DFT (r2SCAN) gives Y₃RuPd₂ in P4/mmm a plasma frequency of 4.77 eV, a Fermi velocity vF (rms) of 6.34 ×10⁵ m/s, a λ × ρ0 of 14.6 ×10⁻¹⁶ Ω m², a smallest intraband plasma frequency of 4.18 eV, a Drude plasma energy (maximum over directions) of 5.78 eV and a ρ0λ along the best axis of 10.6 ×10⁻¹⁶ Ω m².